Computed values

At the DFT-r2SCAN level, rhombohedral Y2TeI2 (space group R-3m, #166) shows a least plasma energy over polarisations of 0.39 eV, a ratio of the second-greatest to the greatest of the three principal plasma energies of 1, a share of sunlight that a flat surface absorbs of 54 %, a transmittance of daylight through a film 200 nm thick of 1 %, a plasmonic quality −ε1/ε2 at 555 nm of 0.95 and a reflectance at 555 nm of 53 %.
According to DFT-r2SCAN, monoclinic Ca2InTeO6 (space group P21/c, #14) has a least plasma energy over polarisations of 1.89 eV, a ratio of the second-greatest to the greatest of the three principal plasma energies of 0.75, a share of sunlight that a flat surface absorbs of 79 %, a transmittance of daylight through a film 10 nm thick of 79 %, a plasmonic quality −ε1/ε2 at 633 nm of 0.00 and a reflectance at 633 nm of 16 %.